GGA-PBEsol run on Al₅Pt₃Ti in #44, +2% uniaxial strain along [100] finished: calculated band gap = 0.0 eV
r²SCAN run on Ru₂Ta₂Zr in #63 finished: mean interband ε2 from 800 to 2500 nm = 44
r2SCAN with HSE06 band edges run on CaAs2O6 in P-31m, As vacancy finished: transition level above valence band (-4/-5) = 5.49 eV, transition level below conduction band (-4/-5) = 0.22 eV
r²SCAN run on KSTl in #11 (remark: without LO-TO splitting) finished: top optical phonon = 207 cm⁻¹
r²SCAN run on Cu2MnSiS4 in Pmn21, (110) surface finished: surface energy = 0.4 J/m²
GGA-PBEsol run on Al₄AsGa₂P₅ in #8, +3% biaxial strain in the (001) plane finished: hole mass (harmonic mean over directions) = 0.272 m_e, energy relative to the unstrained cell = 16.54 meV/atom, mean in-plane stress, positive in tension = 4.171 GPa
HSE run on MgSn2ZnTe4 in C2/m finished: volume = 29 Å³ per atom
r²SCAN run on OZr₃ in #155, O 1s core electrons, reference: IrO2, in space group 136 finished: binding energy from the Fermi level = 531.72 eV, binding energy shift = 1.72 eV, initial state part of the shift = 1.16 eV, screening part of the shift = 0.56 eV
r2SCAN+U and PBEsol+U run on Bi₃FeO₇ in #4 finished: largest longitudinal e = 1.29 C/m², largest longitudinal d = 8.0 pC/N, largest shear d = 7.9 pC/N, size of hydrostatic d = 7.2 pC/N, largest longitudinal g = 22.7 mV m/N, largest thickness coupling k2 = 2.7 %
PET-OMat-S (machine-learned potential) run on Cu₂O₄Si in #122, +0.8% biaxial strain in the (001) plane finished: lowest optical phonon at the zone centre (negative if imaginary) = 69.86 cm⁻¹
v2-sregTM run on PtV₅ in #65, on the lattice of V5Ni finished: density of states within about 0.2 eV of the Fermi level = 0.798 states/eV per atom
r2SCAN+rVV10 run on amorphous 29.5La₂O₃·48.5HfO₂·22Al₂O₃ (remark: a learned potential made the glass) finished: density = 6.55 g/cm³